DFT results

According to DFT-r2SCAN, ZrPtAl2 [Pnma, orthorhombic] has a mean Bader basin volume (Zr) of 15.2 Å³, a mean Bader basin volume (Pt) of 29.5 Å³ and a mean Bader basin volume (Al) of 11.4 Å³.

At the r2SCAN+rVV10 level, Hf2TiTe6 [R-3] shows an energy of formation of -0.92 eV per atom.